Simulation summary

At the r²SCAN level, F6 Hg4 O1 (P6_3mc, No. 186) shows an energy of the nonpolar reference structure relative to the polar phase of 135 meV per atom.

At the r2SCAN+rVV10 level, bismuth indium tin sulfide (BiInSn2S5) (Cmc2_1, No. 36) shows an energy of the nonpolar reference structure relative to the polar phase of 87.7 meV per atom.

At the r²SCAN level, wurtzite GaP (P6_3mc, No. 186) shows an energy of the nonpolar reference structure relative to the polar phase of 401 meV per atom.